At the r2SCAN+rVV10 level, thallium copper zirconium chloride (TlCu₂ZrCl₈) (space group P1̄) shows a distance to the next valence band of its spin of 0.31 eV.
According to HSE12, the (110) surface of β-PtO2 (space group Pnnm) (9.5 Å film) has a work function of 7.7 eV.
At the HSE06 hybrid DFT level, the nitrogen interstitial in a-Ga₂O₃ (averaged over sites) (remark: this method failed its lab check; a learned potential made the glass) shows a transition level above valence band (0/-3) of 2.86 eV, a transition level below conduction band (0/-3) of 0.88 eV, a transition level above valence band (+1/-3) of 2.71 eV and a transition level below conduction band (+1/-3) of 1.04 eV.
At the r2SCAN meta-GGA level, cobalt aluminum boride (Co₃Al₂B₂) (space group Cmmm) shows a shear modulus of 124 GPa and a Young's modulus of 310 GPa.
According to r2SCAN meta-GGA, LaMgAuGa₂ intermetallic (space group Imm2) has a bulk modulus of 78 GPa.
According to SevenNet-l3i5 (machine-learned potential), SrTl2As2 (space group R-3m) has a volume of 33 Å³ per atom.
At the r2SCAN meta-GGA level, the (1-13) surface of Li4TeO5 (space group P-1) (ending in Li4TeO5 over Li4TeO5) shows an outer atoms move out from slab middle (Te) of -0.02 Å.
At the GGA-PBEsol level, the (010) face of Zr₃Ir₂NiZnAl₂ (space group Amm2) (thickness t = 12.2 Å) shows a surface energy of 2.4 J/m².
At the r2SCAN meta-GGA level, Zr₂NiPd₃Al₂ intermetallic (space group P3m1) (remark: metallic, and in good metals electrons carry most of the heat) shows a bulk over shear modulus of 3.01, a longitudinal sound speed of 5.43 km/s, a transverse sound speed of 2.60 km/s, a mean sound speed of 2.93 km/s, a Debye temperature of 343 K and a minimum lattice thermal conductivity of 0.91 W/(m K).
According to r2SCAN meta-GGA, BaPtIn5 (space group P4/mmm) has a states at Fermi level with spin-orbit coupling of 0.34 per eV per atom.
At the GGA-PBEsol level, Eu₄STe₃ (space group C2/m) shows a formation energy of -1.8 eV per atom.
At the r2SCAN meta-GGA level, Na₄MgSi₂Se₆ (space group C2) shows a highest mode slope of 6.8 cm-1/GPa, a highest mode Gruneisen parameter of 0.40, a least Gruneisen parameter of modes from 50 cm-1 of 0.33 and a bulk modulus of 31 GPa.